Simulation summary

compound & space group & method & result \\
\hline
triclinic C9H10CoO9 & P-1, triclinic & r2SCAN+U+rVV10 shifted to the HSE06 gap & direct absorption onset at α = 1 μm⁻¹ 4.16 eV; calculated absorption onset relative to the band gap 0.48 eV; direct absorption onset at α = 10 μm⁻¹ 4.68 eV; linear absorption coefficient (direct transitions, 589 nm) 0.00 per μm; photovoltaic efficiency limit of a 0.5 μm film from direct optical transitions 0.1 % \\
orthorhombic YPO4 & Cmcm, orthorhombic & r2SCAN shifted to the HSE06 gap & direct absorption onset at α = 1 μm⁻¹ 7.96 eV; calculated absorption onset relative to the band gap 0.26 eV; direct absorption onset at α = 10 μm⁻¹ 8.00 eV; linear absorption coefficient (direct transitions, 589 nm) 0.00 per μm; photovoltaic efficiency limit of a 0.5 μm film from direct optical transitions 0.0 % \\
tetragonal LaLiOTe & P4/nmm, tetragonal & r2SCAN shifted to the HSE06 gap & direct absorption onset at α = 1 μm⁻¹ 3.34 eV; calculated absorption onset relative to the band gap 0.39 eV; direct absorption onset at α = 10 μm⁻¹ 3.82 eV; linear absorption coefficient (direct transitions, 589 nm) 0.00 per μm; photovoltaic efficiency limit of a 0.5 μm film from direct optical transitions 1.8 % \\
MgCrSi4O10 & P4/ncc & r2SCAN+U shifted to the HSE06 gap & direct absorption onset at α = 1 μm⁻¹ 4.99 eV; calculated absorption onset relative to the band gap 0.36 eV; direct absorption onset at α = 10 μm⁻¹ 6.17 eV; linear absorption coefficient (direct transitions, 589 nm) 0.00 per μm; photovoltaic efficiency limit of a 0.5 μm film from direct optical transitions 0.0 % \\
monoclinic Pt2CdK2O6 & C2/m, monoclinic & r2SCAN shifted to the HSE06 gap & direct absorption onset at α = 1 μm⁻¹ 3.41 eV; calculated absorption onset relative to the band gap 0.23 eV; direct absorption onset at α = 10 μm⁻¹ 3.54 eV; linear absorption coefficient (direct transitions, 589 nm) 0.00 per μm; photovoltaic efficiency limit of a 0.5 μm film from direct optical transitions 1.5 % \\
monoclinic CrLiP2S6 & C2/c, monoclinic & r2SCAN+rVV10 shifted to the HSE06 gap & direct absorption onset at α = 1 μm⁻¹ 3.11 eV; calculated absorption onset relative to the band gap 0.07 eV; direct absorption onset at α = 10 μm⁻¹ 3.39 eV; linear absorption coefficient (direct transitions, 589 nm) 0.00 per μm; photovoltaic efficiency limit of a 0.5 μm film from direct optical transitions 3.5 % \\
orthorhombic CaK2Cl4 & Pbam, orthorhombic & r2SCAN+rVV10 shifted to the HSE06 gap & direct absorption onset at α = 1 μm⁻¹ 6.71 eV; calculated absorption onset relative to the band gap 0.13 eV; direct absorption onset at α = 10 μm⁻¹ 7.57 eV; linear absorption coefficient (direct transitions, 589 nm) 0.00 per μm; photovoltaic efficiency limit of a 0.5 μm film from direct optical transitions 0.0 % \\
tetragonal BiAgCaF6 & P42nm, tetragonal & r2SCAN shifted to the HSE06 gap+SOC & direct absorption onset at α = 1 μm⁻¹ 4.55 eV; calculated absorption onset relative to the band gap 0.04 eV; linear absorption coefficient (direct transitions, 589 nm) 0.00 per μm; photovoltaic efficiency limit of a 0.5 μm film from direct optical transitions 0.0 % \\
KSF5 & Pnma & r2SCAN shifted to the HSE06 gap & direct absorption onset at α = 1 μm⁻¹ 6.67 eV; calculated absorption onset relative to the band gap 0.08 eV; direct absorption onset at α = 10 μm⁻¹ 7.10 eV; linear absorption coefficient (direct transitions, 589 nm) 0.00 per μm; photovoltaic efficiency limit of a 0.5 μm film from direct optical transitions 0.0 % \\
monoclinic CsH2AsO3S & Cm, monoclinic & r2SCAN shifted to the HSE06 gap & direct absorption onset at α = 1 μm⁻¹ 4.98 eV; calculated absorption onset relative to the band gap 0.09 eV; direct absorption onset at α = 10 μm⁻¹ 6.60 eV; linear absorption coefficient (direct transitions, 589 nm) 0.00 per μm; photovoltaic efficiency limit of a 0.5 μm film from direct optical transitions 0.0 % \\
AuRhCl4 & C2/c & r2SCAN+rVV10 shifted to the HSE06 gap & direct absorption onset at α = 1 μm⁻¹ 3.25 eV; calculated absorption onset relative to the band gap 0.11 eV; direct absorption onset at α = 10 μm⁻¹ 3.32 eV; linear absorption coefficient (direct transitions, 589 nm) 0.00 per μm; photovoltaic efficiency limit of a 0.5 μm film from direct optical transitions 2.4 % \\
monoclinic PbB2F8 & C2/m, monoclinic & r2SCAN shifted to the HSE06 gap & direct absorption onset at α = 1 μm⁻¹ 8.01 eV; calculated absorption onset relative to the band gap 0.47 eV; direct absorption onset at α = 10 μm⁻¹ 8.45 eV; linear absorption coefficient (direct transitions, 589 nm) 0.00 per μm; photovoltaic efficiency limit of a 0.5 μm film from direct optical transitions 0.0 % \\
triclinic VSc2ZnO6 & P1, triclinic & r2SCAN+U shifted to the HSE06 gap & direct absorption onset at α = 1 μm⁻¹ 3.02 eV; calculated absorption onset relative to the band gap 0.17 eV; direct absorption onset at α = 10 μm⁻¹ 3.18 eV; linear absorption coefficient (direct transitions, 589 nm) 0.00 per μm; photovoltaic efficiency limit of a 0.5 μm film from direct optical transitions 3.0 % \\
triclinic C6H9Br2IN2 & P-1, triclinic & r2SCAN+rVV10 shifted to the HSE06 gap & direct absorption onset at α = 1 μm⁻¹ 3.12 eV; calculated absorption onset relative to the band gap 0.11 eV; direct absorption onset at α = 10 μm⁻¹ 3.33 eV; linear absorption coefficient (direct transitions, 589 nm) 0.00 per μm; photovoltaic efficiency limit of a 0.5 μm film from direct optical transitions 3.2 % \\
orthorhombic Ti2Ca3O7 & Imm2, orthorhombic & r2SCAN shifted to the HSE06 gap & direct absorption onset at α = 1 μm⁻¹ 4.35 eV; calculated absorption onset relative to the band gap 0.61 eV; direct absorption onset at α = 10 μm⁻¹ 4.75 eV; linear absorption coefficient (direct transitions, 589 nm) 0.00 per μm; photovoltaic efficiency limit of a 0.5 μm film from direct optical transitions 0.0 % \\
triclinic C16H20CoN14 & P-1, triclinic & r2SCAN+rVV10 shifted to the HSE06 gap & direct absorption onset at α = 1 μm⁻¹ 4.09 eV; calculated absorption onset relative to the band gap 0.44 eV; direct absorption onset at α = 10 μm⁻¹ 4.18 eV; linear absorption coefficient (direct transitions, 589 nm) 0.00 per μm; photovoltaic efficiency limit of a 0.5 μm film from direct optical transitions 0.0 % \\
monoclinic C14H16N2O6Zn & P21/c, monoclinic & r2SCAN+rVV10 shifted to the HSE06 gap & direct absorption onset at α = 1 μm⁻¹ 4.91 eV; calculated absorption onset relative to the band gap 0.06 eV; direct absorption onset at α = 10 μm⁻¹ 5.30 eV; linear absorption coefficient (direct transitions, 589 nm) 0.00 per μm; photovoltaic efficiency limit of a 0.5 μm film from direct optical transitions 0.0 % \\
rhombohedral PbTl3K3Br8 & R-3m, rhombohedral & r2SCAN shifted to the HSE06 gap+SOC & direct absorption onset at α = 1 μm⁻¹ 3.91 eV; calculated absorption onset relative to the band gap 0.21 eV; direct absorption onset at α = 10 μm⁻¹ 3.98 eV; linear absorption coefficient (direct transitions, 589 nm) 0.00 per μm; photovoltaic efficiency limit of a 0.5 μm film from direct optical transitions 0.1 % \\
trigonal Cr2GdCsO8 & P-3m1, trigonal & r2SCAN shifted to the HSE06 gap & direct absorption onset at α = 1 μm⁻¹ 4.16 eV; calculated absorption onset relative to the band gap 0.11 eV; direct absorption onset at α = 10 μm⁻¹ 4.23 eV; linear absorption coefficient (direct transitions, 589 nm) 0.00 per μm; photovoltaic efficiency limit of a 0.5 μm film from direct optical transitions 0.0 % \\
rhombohedral Li3CmSe3 & R-3, rhombohedral & r2SCAN shifted to the HSE06 gap & direct absorption onset at α = 1 μm⁻¹ 3.90 eV; calculated absorption onset relative to the band gap 0.44 eV; direct absorption onset at α = 10 μm⁻¹ 4.05 eV; linear absorption coefficient (direct transitions, 589 nm) 0.00 per μm; photovoltaic efficiency limit of a 0.5 μm film from direct optical transitions 0.1 % \\
orthorhombic GeSCl2 & Pnna, orthorhombic & r2SCAN+rVV10 shifted to the HSE06 gap & direct absorption onset at α = 1 μm⁻¹ 4.40 eV; calculated absorption onset relative to the band gap 0.20 eV; direct absorption onset at α = 10 μm⁻¹ 4.66 eV; linear absorption coefficient (direct transitions, 589 nm) 0.00 per μm; photovoltaic efficiency limit of a 0.5 μm film from direct optical transitions 0.0 % \\
tetragonal MnB2H8 & I41/acd, tetragonal & r2SCAN shifted to the HSE06 gap & direct absorption onset at α = 1 μm⁻¹ 5.41 eV; calculated absorption onset relative to the band gap 0.08 eV; direct absorption onset at α = 10 μm⁻¹ 5.53 eV; linear absorption coefficient (direct transitions, 589 nm) 0.00 per μm; photovoltaic efficiency limit of a 0.5 μm film from direct optical transitions 0.0 % \\
trigonal SnMn2Rb3Cl9 & P-3m1, trigonal & r2SCAN+U+rVV10 shifted to the HSE06 gap & direct absorption onset at α = 1 μm⁻¹ 3.96 eV; calculated absorption onset relative to the band gap 0.26 eV; direct absorption onset at α = 10 μm⁻¹ 4.10 eV; linear absorption coefficient (direct transitions, 589 nm) 0.00 per μm; photovoltaic efficiency limit of a 0.5 μm film from direct optical transitions 0.0 % \\
orthorhombic AlMgNa2F7 & Imma, orthorhombic & r2SCAN shifted to the HSE06 gap & direct absorption onset at α = 1 μm⁻¹ 9.43 eV; calculated absorption onset relative to the band gap 0.25 eV; direct absorption onset at α = 10 μm⁻¹ 9.94 eV; linear absorption coefficient (direct transitions, 589 nm) 0.00 per μm; photovoltaic efficiency limit of a 0.5 μm film from direct optical transitions 0.0 % \\
orthorhombic MoCaSr2O6 & Pmmn, orthorhombic & r2SCAN shifted to the HSE06 gap & direct absorption onset at α = 1 μm⁻¹ 3.66 eV; calculated absorption onset relative to the band gap 0.27 eV; direct absorption onset at α = 10 μm⁻¹ 4.10 eV; linear absorption coefficient (direct transitions, 589 nm) 0.00 per μm; photovoltaic efficiency limit of a 0.5 μm film from direct optical transitions 0.7 % \\
triclinic C32H36AsClNO4Rh & P1, triclinic & r2SCAN+rVV10 shifted to the HSE06 gap & direct absorption onset at α = 1 μm⁻¹ 4.05 eV; calculated absorption onset relative to the band gap 0.00 eV; direct absorption onset at α = 10 μm⁻¹ 4.94 eV; linear absorption coefficient (direct transitions, 589 nm) 0.00 per μm; photovoltaic efficiency limit of a 0.5 μm film from direct optical transitions 0.0 % \\
Rb2Ag2BaCl6 & C2/m & r2SCAN+rVV10 shifted to the HSE06 gap & direct absorption onset at α = 1 μm⁻¹ 4.77 eV; calculated absorption onset relative to the band gap 0.37 eV; direct absorption onset at α = 10 μm⁻¹ 5.58 eV; linear absorption coefficient (direct transitions, 589 nm) 0.00 per μm; photovoltaic efficiency limit of a 0.5 μm film from direct optical transitions 0.0 % \\
rhombohedral ZnMgSeS & R3m, rhombohedral & r2SCAN shifted to the HSE06 gap & direct absorption onset at α = 1 μm⁻¹ 3.06 eV; calculated absorption onset relative to the band gap 0.03 eV; direct absorption onset at α = 10 μm⁻¹ 4.02 eV; linear absorption coefficient (direct transitions, 589 nm) 0.00 per μm; photovoltaic efficiency limit of a 0.5 μm film from direct optical transitions 3.8 % \\
triclinic RbH3As4O12 & P1, triclinic & r2SCAN shifted to the HSE06 gap & direct absorption onset at α = 1 μm⁻¹ 5.43 eV; calculated absorption onset relative to the band gap 0.27 eV; direct absorption onset at α = 10 μm⁻¹ 6.30 eV; linear absorption coefficient (direct transitions, 589 nm) 0.00 per μm; photovoltaic efficiency limit of a 0.5 μm film from direct optical transitions 0.0 % \\
triclinic C16H18Cl2O2Sn & P-1, triclinic & r2SCAN+rVV10 shifted to the HSE06 gap & direct absorption onset at α = 1 μm⁻¹ 4.34 eV; calculated absorption onset relative to the band gap 0.09 eV; direct absorption onset at α = 10 μm⁻¹ 4.40 eV; linear absorption coefficient (direct transitions, 589 nm) 0.00 per μm; photovoltaic efficiency limit of a 0.5 μm film from direct optical transitions 0.0 % \\
orthorhombic PuO5N & Imm2, orthorhombic & r2SCAN+rVV10 shifted to the HSE06 gap & direct absorption onset at α = 1 μm⁻¹ 3.41 eV; calculated absorption onset relative to the band gap 0.02 eV; direct absorption onset at α = 10 μm⁻¹ 3.60 eV; linear absorption coefficient (direct transitions, 589 nm) 0.00 per μm; photovoltaic efficiency limit of a 0.5 μm film from direct optical transitions 1.5 % \\
monoclinic VP4O12 & C2/c, monoclinic & r2SCAN+U shifted to the HSE06 gap & direct absorption onset at α = 1 μm⁻¹ 2.90 eV; calculated absorption onset relative to the band gap 0.00 eV; direct absorption onset at α = 10 μm⁻¹ 3.74 eV; linear absorption coefficient (direct transitions, 589 nm) 0.00 per μm; photovoltaic efficiency limit of a 0.5 μm film from direct optical transitions 3.8 % \\